{"formula": "MgMnPt", "sg": "Pnma", "xc": "r²SCAN", "unit-cell volume (Z = 4) [Å³]": 192.8}
{"formula": "AgPd2Sc3", "sg": "P4/mmm", "xc": "r²SCAN", "unit-cell volume (Z = 1) [Å³]": 111.3}
{"formula": "Zn5CdTe6", "sg": "P31m", "xc": "rMS-RPBEl", "unit-cell volume [Å³]": 359.9, "number of formula units Z": 1}
{"formula": "NPm3Tl", "sg": "Pm-3m", "xc": "r²SCAN+rVV10", "unit-cell volume (Z = 1) [Å³]": 121.4}
{"formula": "zinc-blende ZnS", "sg": "F-43m", "xc": "r²SCAN", "unit-cell volume (8 atoms) [Å³]": 156.5}
{"formula": "Mg3Nb2O8", "sg": "C2/m", "xc": "BLYP", "unit-cell volume [Å³]": 324.8, "number of formula units Z": 2, "volume per atom [Å³]": 12.49}
{"formula": "hcp Nb", "sg": "P63/mmc", "xc": "GGA-PBE", "unit-cell volume (2 atoms) [Å³]": 37.20, "volume per atom [Å³]": 18.60}
{"formula": "SiW", "sg": "Pm-3m", "xc": "r²SCAN", "unit-cell volume (2 atoms) [Å³]": 27.99}
{"formula": "SeTa2", "sg": "P4/nmm", "xc": "optB86b-vdW", "unit-cell volume [Å³]": 113.4, "number of atoms in the cell": 6}
{"formula": "AcHNaP", "sg": "P4/nmm", "xc": "r²SCAN", "unit-cell volume (Z = 2) [Å³]": 167.6}
{"formula": "Br6InSeTl", "sg": "I-4", "xc": "r²SCAN", "unit-cell volume (18 atoms) [Å³]": 569.1, "volume per atom [Å³]": 31.61}
{"formula": "AsBaBeH", "sg": "P3m1", "xc": "r²SCAN", "unit-cell volume (4 atoms) [Å³]": 74.08}
{"formula": "CoK2O3", "sg": "Cmme", "xc": "r²SCAN", "unit-cell volume (Z = 4) [Å³]": 434.9}
{"formula": "fluorite-type platinum dialuminide", "xc": "optB86b-vdW", "unit-cell volume (12 atoms) [Å³]": 207.7}
{"formula": "C2Hf2NZr", "sg": "C2/m", "xc": "r²SCAN", "unit-cell volume [Å³]": 296.0, "number of formula units Z": 4, "volume per atom [Å³]": 12.33}
{"formula": "O6OsRb2Ta", "sg": "Imma", "xc": "r²SCAN+rVV10", "unit-cell volume [Å³]": 590.4, "number of atoms in the cell": 40}
{"formula": "H6NiRb3", "sg": "Fm-3m", "xc": "HSE", "unit-cell volume (Z = 4) [Å³]": 659.4}
{"formula": "BrClCsF", "sg": "P4mm", "xc": "r²SCAN", "unit-cell volume [Å³]": 128.9, "number of formula units Z": 1, "volume per atom [Å³]": 32.23}
{"formula": "B6Mn22Sn", "sg": "Fm-3m", "xc": "r²SCAN", "unit-cell volume [Å³]": 1318, "number of atoms in the cell": 116}
{"formula": "Y2W3O12 (yttrium tungstate)", "sg": "P42/ncm", "xc": "r²SCAN0", "unit-cell volume (Z = 4) [Å³]": 1110, "volume per atom [Å³]": 16.32}
{"formula": "K4O4Zr", "sg": "P-1", "xc": "r²SCAN+rVV10", "unit-cell volume (18 atoms) [Å³]": 360.7}
{"formula": "H3Li2Na", "sg": "Cmc21", "xc": "r²SCAN", "unit-cell volume (24 atoms) [Å³]": 281.8, "volume per atom [Å³]": 11.74}
{"formula": "ordered Cs1.5K0.5TeO3", "sg": "P-3m1", "xc": "r²SCAN+rVV10", "unit-cell volume (12 atoms) [Å³]": 288.2, "volume per atom [Å³]": 24.02}
{"formula": "Ba3NaNd8O20Pd4", "sg": "I4", "xc": "r²SCAN", "unit-cell volume [Å³]": 1079, "number of formula units Z": 2}